DFT results

HSE06 predicts that C18H10FeN6Pd (space group #58) has a calculated smallest direct band-gap energy E_g,dir of 3.48 eV and a calculated band-gap energy (incl. SOC) of 3.43 eV.
HSE06 predicts that behierite (tantalum borate) has a calculated smallest direct band-gap energy E_g,dir of 5.30 eV, a volumetric mass density of 8.04 g/cm^3 and an energy relative to competing phases of -56 meV/atom. In experiments on it, the density is 7.86 g/cm³ (behierite).
HSE06 predicts that InAlO3 (indium aluminum oxide) (space group #194) has a calculated smallest direct band-gap energy E_g,dir of 4.39 eV.
HSE06 gives KNaCdO2 (potassium sodium cadmium oxide) (space group #12) a calculated smallest direct band-gap energy E_g,dir of 2.21 eV and a calculated band-gap energy (incl. SOC) of 2.17 eV.
HSE06 predicts that ZnScNpO6 (zinc scandium neptunium oxide) (space group #163) has a calculated smallest direct band-gap energy E_g,dir of 2.72 eV, a calculated band-gap energy (incl. SOC) of 2.44 eV and a calculated SOC-corrected minimum direct gap of 2.48 eV.
HSE06 predicts that C9H14O2 (space group #4) has a calculated smallest direct band-gap energy E_g,dir of 5.39 eV and a calculated band-gap energy (incl. SOC) of 5.25 eV.
HSE06 predicts that C15H9BF2O3 (space group P-1) has a calculated smallest direct band-gap energy E_g,dir of 2.59 eV and a calculated band-gap energy (incl. SOC) of 2.58 eV.
HSE06 gives ZnSeO3 (space group Pbca) a calculated smallest direct band-gap energy E_g,dir of 5.79 eV and a calculated band-gap energy (incl. SOC) of 5.78 eV.
HSE06 gives CdSb2 (space group I4122) a calculated smallest direct band-gap energy E_g,dir of 0.75 eV and a calculated band-gap energy (incl. SOC) of 0.33 eV.
HSE06 predicts that rutile titania (space group #136) has a calculated smallest direct band-gap energy E_g,dir of 3.44 eV, a volumetric mass density of 4.29 g/cm^3 and an energy relative to competing phases of 31 meV/atom. Measurements on TiO2 (P42/mnm) find a smallest direct gap of 3.2 eV (rutile) and a density of 4260 kg/m³ (rutile, 298 K).
GW (G₀W₀@r²SCAN) predicts that Li2NaAsO4 (space group #31) has a calculated smallest direct band-gap energy E_g,dir of 7.93 eV, a quasiparticle weight at the valence band maximum of 0.79, a spectral weight of the quasiparticle peak at the CBM of 0.86, a calculated band-gap energy (incl. SOC) of 7.80 eV and a calculated SOC-corrected minimum direct gap of 7.93 eV.
HSE06 predicts that Cd2Ge3O8 (space group C2/m) has a calculated smallest direct band-gap energy E_g,dir of 3.68 eV and a calculated band-gap energy (incl. SOC) of 3.60 eV.
HSE06 gives sodium selenite (space group #14) a calculated smallest direct band-gap energy E_g,dir of 5.76 eV and a calculated band-gap energy (incl. SOC) of 5.69 eV.
HSE06 gives C6H11NO3 (space group #4) a calculated smallest direct band-gap energy E_g,dir of 7.02 eV and a calculated band-gap energy (incl. SOC) of 6.94 eV.
HSE06 predicts that imiterite (HgAg2S2) has a calculated smallest direct band-gap energy E_g,dir of 1.44 eV.
HSE06 predicts that KAgSeF6 (space group P312) has a calculated smallest direct band-gap energy E_g,dir of 5.54 eV, a calculated band-gap energy (incl. SOC) of 5.33 eV and a calculated SOC-corrected minimum direct gap of 5.38 eV.
HSE06 gives CaBF5 (space group #15) a calculated smallest direct band-gap energy E_g,dir of 9.01 eV and a calculated band-gap energy (incl. SOC) of 9.00 eV.
HSE06 predicts that C4H12N4O6 (space group C2/c) has a calculated smallest direct band-gap energy E_g,dir of 5.49 eV and a calculated band-gap energy (incl. SOC) of 5.41 eV.
HSE06 predicts that SrZnNi2F8 (strontium zinc nickel fluoride) (space group #65) has a calculated smallest direct band-gap energy E_g,dir of 6.25 eV.
HSE06 predicts that Al2Se2BrCl (space group #8) has a calculated smallest direct band-gap energy E_g,dir of 4.14 eV, a calculated band-gap energy (incl. SOC) of 4.01 eV and a calculated SOC-corrected minimum direct gap of 4.02 eV.
HSE06 predicts that K4(CO3)2·3H2O (space group C2/c) has a calculated smallest direct band-gap energy E_g,dir of 6.26 eV and a calculated band-gap energy (incl. SOC) of 6.17 eV.
HSE06 predicts that Li4Pt3O8 (lithium platinum oxide) (space group #166) has a calculated smallest direct band-gap energy E_g,dir of 3.16 eV, a calculated band-gap energy (incl. SOC) of 3.21 eV and a calculated SOC-corrected minimum direct gap of 3.22 eV.
HSE06 predicts that BaZn2O3 (space group Immm) has a calculated smallest direct band-gap energy E_g,dir of 3.76 eV.
HSE06 predicts that C26H30O10 (space group #2) has a calculated smallest direct band-gap energy E_g,dir of 3.18 eV and a calculated band-gap energy (incl. SOC) of 3.17 eV.
HSE06 predicts that CuMgInTe3 (copper magnesium indium telluride) (space group #8) has a calculated smallest direct band-gap energy E_g,dir of 1.36 eV.
HSE06 gives CaMgCdF6 (space group P42nm) a calculated smallest direct band-gap energy E_g,dir of 7.34 eV and a calculated band-gap energy (incl. SOC) of 7.12 eV.
HSE06 predicts that Sr2YSbO6 (space group P21/c) has a calculated smallest direct band-gap energy E_g,dir of 5.85 eV and a calculated band-gap energy (incl. SOC) of 5.78 eV.
r2SCAN gives LiPtF5 (lithium platinum fluoride) (space group #15) a calculated smallest direct band-gap energy E_g,dir of 1.09 eV and a calculated band-gap energy (incl. SOC) of 1.11 eV.
HSE06 gives AuPCl4 (space group P21/c) a calculated smallest direct band-gap energy E_g,dir of 3.06 eV, a calculated band-gap energy (incl. SOC) of 2.85 eV and a calculated SOC-corrected minimum direct gap of 2.92 eV.
HSE06 predicts that Cu2Sr2TeSeF2 (space group #99) has a calculated smallest direct band-gap energy E_g,dir of 2.28 eV, a calculated band-gap energy (incl. SOC) of 2.11 eV and a calculated SOC-corrected minimum direct gap of 2.11 eV.
r²SCAN+U predicts that CuBe3AlO5 (copper beryllium aluminum oxide) (space group #186) has a calculated smallest direct band-gap energy E_g,dir of 3.36 eV.
HSE06 gives Mg13Se7S6 (space group R-3) a calculated smallest direct band-gap energy E_g,dir of 3.23 eV.